Simulation summary

Crystal & Symmetry & Functional & E$_f$ [eV/atom] \\
\hline
Pt$_7$Li & Fm-3m & GGA-PBEsol & -0.25 \\